At the AM05 level, tetragonal In1 Na2 Sc1 Se4 in I-4 (remark: doubtful: it relaxed to a cell whose proportions differ from the given one's by over 8%) shows a volume of the unit cell of 492.2 Å³, a number of atoms in the cell of 16 and a volume per atom of 30.76 Å³. At the MACE-MPA-0 (machine-learned potential) level, orthorhombic Al1 Ga1 N2 in Pmc21 shows a volume of the unit cell (8 atoms) of 89.47 Å³. At the rev-vdW-DF2 level, hexagonal Se4 Ta1 Y1 in P-6m2 shows a volume of the unit cell of 147.8 Å³ and a number of formula units Z of 1. At the PET-OMAD-S (machine-learned potential) level, tetragonal As1 Cu1 O1 Pd1 in P4/nmm shows a volume of the unit cell of 130.4 Å³, a number of formula units Z of 2 and a volume per atom of 16.30 Å³. At the MS-B86bl level, monoclinic Pt1 Sr4 in P2/m shows a volume of the unit cell of 240.6 Å³ and a number of formula units Z of 1. According to PET-OMat-S (machine-learned potential), orthorhombic Ge2 Hg1 Pd1 Y1 in F222 has a volume of the unit cell of 404.0 Å³ and a number of atoms in the cell of 20. At the PBEsol level, hcp Nb in P63/mmc shows a volume of the unit cell of 35.94 Å³ and a number of atoms in the cell of 2. According to BLYP, tetragonal In2 Sr1 in I41/amd has a volume of the unit cell (12 atoms) of 424.1 Å³ and a volume per atom of 35.34 Å³. According to r2SCAN, tetragonal K2 Sn1 Te5 in I4/mcm has a volume of the unit cell of 1146 Å³ and a number of formula units Z of 4. At the LAK level, NaYS2 in R-3m shows a volume of the unit cell (hexagonal axes, Z = 3) of 274.5 Å³ and a volume per atom of 22.88 Å³. According to PBE, tetragonal Al1 In2 O6 Sc1 in P4/mmm has a volume of the unit cell of 117.6 Å³ and a number of formula units Z of 1. At the GFN1-xTB (tight binding) level, orthorhombic Hf1 N4 Ti3 in Cmmm shows a volume of the unit cell of 149.3 Å³ and a number of formula units Z of 2. According to r2SCAN, α-BaSn(PO4)2 has a volume of the unit cell of 340.8 Å³ and a number of formula units Z of 2. According to GFN1-xTB (tight binding), monoclinic Ge1 Si3 Sn2 in Cm has a volume of the unit cell (Z = 2) of 302.2 Å³ and a volume per atom of 25.19 Å³. According to r2SCAN+rVV10, monoclinic Bi1 Sc1 Te3 in P2/m has a volume of the unit cell (10 atoms) of 326.7 Å³. At the r2SCAN level, HfAuCu4 in F-43m shows a volume of the unit cell (Z = 4) of 326.5 Å³. At the vdW-DF-cx level, cubic Co1 Ni4 Pd1 in F-43m shows a volume of the unit cell of 276.3 Å³ and a number of atoms in the cell of 24. At the r2SCAN level, trigonal O6 Pd2 Te1 in P312 shows a volume of the unit cell (9 atoms) of 105.6 Å³. At the r2SCAN level, rhombohedral Co1 Ru7 in R-3m (remark: doubtful) shows a volume of the unit cell (hexagonal axes, Z = 3) of 330.1 Å³ and a volume per atom of 13.75 Å³. At the r2SCAN+rVV10 level, orthorhombic Co2 Mo1 in Cmcm shows a volume of the unit cell (Z = 4) of 140.0 Å³ and a volume per atom of 11.66 Å³. According to r2SCAN, KSmO2 in R-3m has a volume of the unit cell (hexagonal axes) of 204.7 Å³ and a number of formula units Z of 3. According to SevenNet-l3i5 (machine-learned potential), BaTiTe3 in P3m1 has a volume of the unit cell of 167.2 Å³ and a number of atoms in the cell of 5. According to r2SCAN, rhombohedral Fe3 Y1 in R-3m has a volume of the unit cell (hexagonal axes, 36 atoms) of 566.8 Å³ and a volume per atom of 15.75 Å³. At the HSEsol level, rhombohedral Pd3 Se2 in R32 shows a volume of the unit cell (hexagonal axes, Z = 3) of 272.0 Å³ and a volume per atom of 18.13 Å³.